B2InO6Rh in R-3, (10-14) face, on: cation; r2SCAN meta-GGA; cation-site CO adsorption energy -2.19 eV; cation-site H2O adsorption energy -1.68 eV; adsorption energy difference (CO minus H2O) at a metal or metalloid cation site -0.50 eV
Au2SrTe2 in P-3m1; r2SCAN+D4 (remark: doubtful: it includes the strain energy of another functional's geometry); heat of formation -0.8 eV/atom
AlPtRhSc in F-43m; r2SCAN meta-GGA; wavelength of the reflectance dip 520 nm; minimum reflectance of the dip 32 %
ClLuMoO4 in P-1, +2% biaxial strain parallel to (001), zero out-of-plane strain; r2SCAN meta-GGA; lowest optical phonon frequency at Γ (imaginary shown as negative) 65.05 1/cm; average electronic part of the relative permittivity 3.525; long-wavelength refractive index n_∞ averaged over polarisation directions 1.878
CaMg5P4 in P-3m1, T = 300 K; r2SCAN meta-GGA; grain-interior phonon thermal conductivity parallel to a at 100 nm grain size 2.5 W/m·K; grain-interior phonon thermal conductivity parallel to b at 100 nm grain size 2.5 W/m·K; lattice thermal conductivity along the c axis within a single 100 nm grain 2.1 W/m·K
Cl4KU in C2/c; r2SCAN+U; c-axis hole mass m_h,c 0.16 mₑ; m_h* normal to the bc plane 13 mₑ; hole effective mass along the b axis 36 mₑ
FeCrTe4 in P2/m; r2SCAN+rVV10; exfoliation energy 25.9 meV Å⁻²; exfoliation energy 113 meV atom⁻¹; exfoliation energy without layer relaxation 32.7 meV Å⁻²; monolayer density of states at the Fermi level 0.45 per eV per atom; monolayer WF 5.12 eV
Mg3Ni4P4 in Immm; r2SCAN meta-GGA; 450 nm reflectance 37 %; 550 nm reflectance 41 %; 633 nm reflectance 43 %; 650 nm reflectance 43 %